First-principles data

r2SCAN meta-GGA run on tetragonal TiCaO₃, (110) surface finished: surface energy σ = 1.24 J m⁻²
SCAN+rVV10 run on Cd5S2Se3 [I-4m2], (100) surface, 4.2 Å film (remark: doubtful: it includes the strain energy of another functional's geometry) finished: surface energy σ = 0.41 J m⁻²
r2SCAN meta-GGA run on CsCl-type MgSc, (210) surface finished: surface energy σ = 1.17 J m⁻²
GGA-PBEsol run on orthorhombic ZrLi₂O₃ [Cmmm], (100) surface, 4.2 Å thin film finished: surface energy σ = 0.75 J m⁻²